magnetite (Fe$_{3}$O$_{4}$) in Fd$\bar{3}$m was studied in DFT (PBE), where its volume of the unit cell (56 atoms) equals 589.7 Å³ and its volume per atom equals 10.53 Å³.

Within DFT (PBEsol), Cd6 Mg1 S3 Se4 in R3m is found to have a volume of the unit cell (hexagonal axes, Z = 3) of 879.0 Å³.

Within DFT (PBEsol), Ag1 Pd2 Sc1 in P4/mmm is found to have a volume of the unit cell (4 atoms) of 63.33 Å³.

Within PBE+D3(BJ), cristobalite-like BPO$_{4}$ is found to have a volume of the unit cell (Z = 2) of 125.9 Å³.

Al4 Ca1 O7 in C2/c was studied in r2SCAN meta-GGA, where its volume of the unit cell equals 596.2 Å³ and its number of formula units Z equals 4.

Within r2SCAN+rVV10, Cu2MgBr4 in I-42m is found to have a volume of the unit cell (Z = 2) of 354.1 Å³.

BiAsOS2 in P4/nmm was studied in DFT-LDA, where its volume of the unit cell (Z = 2) equals 185.2 Å³.

Fe4 Hf1 Zr1 in F$\bar{4}$3m was studied in DFT-LDA (remark: doubtful), where its volume of the unit cell equals 311.7 Å³ and its number of formula units Z equals 4.

Ba4 Ga3 Ir2 in C2/m was studied in r2SCAN meta-GGA, where its volume of the unit cell equals 529.6 Å³, its number of formula units Z equals 2 and its volume per atom equals 29.42 Å³.

Within r2SCAN meta-GGA, Br2 Cs1 Li1 in P4/nmm is found to have a volume of the unit cell of 267.5 Å³ and a number of atoms in the cell of 8.

Within r2SCAN+rVV10, Br6 Sc1 U1 in C2/m is found to have a volume of the unit cell of 521.0 Å³ and a number of atoms in the cell of 16.

Within DFT-LDA, rutile NbO2 in P42/mnm is found to have a volume of the unit cell (6 atoms) of 68.79 Å³ and a volume per atom of 11.46 Å³.

Within PET-OMat-S (machine-learned potential), Pd1 Se1 Te1 in Pmn2$_{1}$ is found to have a volume of the unit cell (6 atoms) of 141.8 Å³.

Br4 Cs2 I2 Nb1 in I4/mmm was studied in r2SCAN meta-GGA, where its volume of the unit cell (Z = 2) equals 696.8 Å³.

rock-salt LaAs in Fm$\bar{3}$m was studied in PET-MAD-S 1.6 (machine-learned potential), where its volume of the unit cell (8 atoms) equals 232.8 Å³.

Within GFN1-xTB (tight binding), Pb5SSe4 in Immm is found to have a volume of the unit cell of 508.0 Å³ and a number of atoms in the cell of 20.

Within r2SCAN+D3(BJ), BaIr2Sn2 in Fddd is found to have a volume of the unit cell of 998.1 Å³, a number of atoms in the cell of 40 and a volume per atom of 24.95 Å³.

In2Al3As4Sb in I-4m2 was studied in PET-MAD-S 1.6 (machine-learned potential), where its volume of the unit cell (20 atoms) equals 526.3 Å³.

Ti2WO6 in P-31m was studied in r2SCAN+U, where its volume of the unit cell equals 96.12 Å³ and its number of atoms in the cell equals 9.

Ca1 O2 in C2/c was studied in r2SCAN meta-GGA, where its volume of the unit cell (12 atoms) equals 151.8 Å³.

Within r2SCAN+rVV10, Ba2ZnCl6 in P21 is found to have a volume of the unit cell (Z = 2) of 486.4 Å³.

Pb2V2O5(SeO3)2 in P-1 was studied in HSE06 hybrid DFT, where its volume of the unit cell (Z = 2) equals 491.0 Å³.

Ca2 Cl1 In1 O3 in P4/nmm was studied in r2SCAN meta-GGA, where its volume of the unit cell (Z = 2) equals 225.0 Å³ and its volume per atom equals 16.07 Å³.

Within PET-OMat-S (machine-learned potential), Ni1 Pr1 Si1 in P4/nmm is found to have a volume of the unit cell of 116.6 Å³ and a number of formula units Z of 2.